First-principles data

- La$_{2}$Pd$_{4}$SnGe$_{3}$ [P$\bar{4}$m2, No. 115]: r²SCAN wavelength of the reflectance dip 430 nm, reflectance at the local minimum of the reflection spectrum 33 %